Calculated properties

When hexagonal KInO<sub>2</sub> in P6<sub>3</sub>/mmc (+2% biaxial strain parallel to (11-20)) is calculated with HSE06 (remark: without LO-TO splitting), the highest-frequency Γ mode without LO–TO splitting is 512 cm^-1. We ran PBEsol on cubic TaRuCoMg in F-43m (remark: doubtful) and found that its ρ(300 K) is 13.2 μΩ·cm. When orthorhombic Co<sub>2</sub>Ni<sub>2</sub>Ga<sub>3</sub>Hg in Fmmm is calculated with r²SCAN, the ρ<sub>calc</sub> is 10.38 g/cc, the average nearest-neighbor distance ⟨d<sub>NN</sub>⟩ is 2.553 Å, the unit cell dimension a is 6.052 Å, the lattice parameter b is 8.226 Å, the c lattice constant is 8.291 Å and the average distance between Ga and its 8 nearest neighbours is 2.560 Å. We ran r²SCAN on ScMg2Hf in P4mm and found that its K<sub>0</sub> is 58 GPa. We ran PBEsol on rhombohedral tin telluride (SnTe) in R3m and found that its unit cell dimension a is 4.439 Å, its c lattice constant is 10.88 Å, its ρ<sub>calc</sub> is 6.607 g/cc, its average nearest-neighbor distance ⟨d<sub>NN</sub>⟩ is 3.115 Å and its average distance between Sn and its 6 nearest neighbours is 3.140 Å. In experiments on SnTe (cubic, Fm-3m), the density is 6.5 g/cm³ (298 K). When Ca2LaScSe4 in P2/m is calculated with r²SCAN+rVV10, the absorptive part ε<sub>2</sub> of the interband dielectric function averaged from 800 to 2500 nm is 3.6. We ran r²SCAN on orthorhombic PbCrPa<sub>2</sub>O<sub>8</sub> in Cmmm and found that its modulus of the Cr atomic spin moment with SO coupling is 2.27 Bohr magnetons. We ran r²SCAN on orthorhombic BaLaZn<sub>4</sub> in Imm2 and found that its CIE L* is 84, its CIELAB a* is -5, its b* is 7 and its C* is 8. When rhombohedral CaLaNO in R3m is calculated with PET-OMat-S (machine-learned potential) (remark: without LO-TO splitting), the highest-frequency Γ mode without LO–TO splitting is 461 cm^-1. When orthorhombic LaY<sub>2</sub>Ni in Pnma is calculated with r²SCAN, the plasma energy ħω_p is 1.43 eV, the rms electron group velocity at E<sub>F</sub> is 1.92 ×10⁵ m/s, the ρλ is 50.7 ×10⁻¹⁶ Ω m², the lowest plasma frequency ω<sub>p</sub> is 1.33 eV, the maximum Drude plasma frequency is 1.52 eV and the best-axis ρλ is 47.2 ×10⁻¹⁶ Ω m². When monoclinic Mg<sub>2</sub>Al<sub>2</sub>MnS<sub>6</sub> in C2/m is calculated with PBEsol, the average electron effective mass is 0.67 mₑ. When rhombohedral BaLa<sub>2</sub>Rh<sub>9</sub> in R-3m is calculated with r²SCAN, the electronic density of states at the Fermi level N(E<sub>F</sub>) is 0.97 per eV per atom. When ScHfTi2C4 in P2/m is calculated with SevenNet-l3i5 (machine-learned potential), the isotropic shear modulus μ (Hill approximation) is 163.0 GPa, the modulus of elasticity (Hill average) is 391.5 GPa, the Poisson's ratio (Hill) is 0.201, the aggregate compressional wave velocity V<sub>P</sub> is 8.057 km/s, the polycrystalline transverse sound velocity is 4.929 km/s and the Debye temperature from elastic constants is 720.8 K. We ran optB86b-vdW on monoclinic TaTe<sub>2</sub>I<sub>2</sub> in C2/m and found that its ρ<sub>calc</sub> is 7.25 g/cc, its signed distance to the hull of all other phases (positive above) is 57 meV per atom and its N(E<sub>F</sub>) is 0.42 per eV per atom. When the tin vacancy in orthorhombic MgSn<sub>2</sub>O<sub>5</sub> in Cmcm (under the most favorable growth conditions for the defect) is calculated with r²SCAN with HSE06 band edges (remark: further charges may be stable), the defect formation energy E^f for a mid-gap Fermi level is 6.66 eV. We ran r²SCAN+rVV10 on orthorhombic BaRhS<sub>2</sub> in Cmcm and found that its mean Bader charge on barium atoms is 1.50 e, its mean Bader charge on rhodium atoms is 0.31 e and its mean Bader charge on sulfur atoms is -0.91 e. We ran r²SCAN+rVV10 on trigonal CsAu<sub>3</sub>Se<sub>2</sub> in P-3m1 (T = 300 K) and found that its ω at 50% κ<sub>ph</sub> accumulation (100 nm grains) is 21 cm^-1 and its ω at 90% κ<sub>ph</sub> accumulation (100 nm grains) is 59 cm^-1. We ran r²SCAN + spin-orbit coupling on n-type carriers in monoclinic Mg<sub>3</sub>Zr<sub>2</sub>TiN<sub>6</sub> in C2/m (remark: The undoped crystal's own electrons and holes change the coefficient by 10 μV/K or more up to 10¹⁸ per cm³ at 900 K, and the second set's often at heavier doping and lower temperature too. Those values hang on the gap, and on giving electrons and holes the same relaxation time. r2SCAN usually makes a gap too narrow. HSE06 gives these bands a gap of 1.72 eV) and found that its thermoelectric power (TEP) at 900 K with doping of 1e+18 per cubic centimetre is -627 μV/K, its thermoelectric power (TEP) at 900 K with doping of 1e+19 per cubic centimetre is -463 μV/K, its thermoelectric power (TEP) at 900 K with doping of 1e+20 per cubic centimetre is -270 μV/K and its thermoelectric power (TEP) at 900 K with doping of 1e+21 per cubic centimetre is -102 μV/K. We ran r²SCAN+rVV10 on Fm-3m Au(111) on P212121 GeF2(101) (remark: this method failed a lab check: work of separation) and found that its ideal work of separation is 0.527 J/m². We ran r²SCAN on Y2CoCuC in P4/mmm and found that its CIE L* is 73, its CIELAB a* is -1, its b* is -3 and its C* is 3. We ran r²SCAN+D3(BJ) on cubic gallium antimonate (GaSbO<sub>4</sub>) in F-43m and found that its mean atomic volume is 24.7 A^3/atom. We ran r²SCAN+rVV10 on hexagonal RbAuTe in P6<sub>3</sub>/mmc and found that its E<sub>form</sub> is -0.74 eV per atom. When monoclinic Li<sub>4</sub>PtGaO<sub>6</sub> in C2 is calculated with r²SCAN, the K<sub>0</sub> is 114 GPa. We ran r²SCAN on ScGeTaO6 in P42nm and found that its max. thickness-shear k² is 2.0 %, its highest transverse thin-film piezoelectric coefficient e<sub>31</sub>,f is 0.78 C/m² and its (e<sub>31</sub>,f²/ε)_max is 2.8 GPa. When orthorhombic TaNb<sub>6</sub>Pt in Amm2 is calculated with r²SCAN, the N(E<sub>F</sub>) including spin-orbit coupling is 0.59 per eV per atom and the binding energy per atom relative to free atoms (SOC included) is 6.58 eV per atom. When Lu2MgS4 in Fd-3m is calculated with r²SCAN + spin-orbit coupling, the SO split-off energy is 0.10 eV, the valence-band spin splitting is 0.00 meV, the spin-splitting parameter α of the valence band is 0.00 eV Å, the spin splitting of the conduction band is 0.00 meV and the conduction-band spin-splitting coefficient α is 0.00 eV Å. When Ba2Nb15O32 in R-3 is calculated with HSE06, the largest absolute integrated magnetization in any Nb atomic sphere is 0.28 Bohr magnetons. When Zr2Ir2Zn in Immm is calculated with r²SCAN, the reflectance trough wavelength is 540 nm and the reflectance at the dip is 41 %. We ran r²SCAN+DMFT at 600 K with a fixed double counting, paramagnetic on monoclinic Sc<sub>2</sub>V<sub>2</sub>C<sub>3</sub> in C2/m and found that its DMFT bandgap E<sub>g</sub> in the PM phase is 0.0 eV, its m*/m<sub>DFT</sub> from DMFT is 1.10, its equal-time local moment from DMFT is 1.706 Bohr magnetons and its long-time local moment from DMFT is 0.10 Bohr magnetons. We ran PBE0 on a defect pair of the oxygen vacancy and the oxygen vacancy in hexagonal lanthanum oxide in P-3m1 (remark: v_O–v_O(+4) may not be converged) and found that its pairing energy (isolated defects minus complex) for V<sub>O</sub> (q = +2) + V<sub>O</sub> (q = +2) ⇌ (V<sub>O</sub>–V<sub>O</sub>) (q = +4) is -0.81 eV. When hexagonal U<sub>2</sub>Mo in P6/mmm is calculated with r²SCAN+rVV10, the mean atomic volume is 17.8 A^3/atom. We ran PBEsol on rhombohedral Au<sub>2</sub>AgZn<sub>4</sub> in R-3m and found that its mean atomic volume is 16.3 A^3/atom.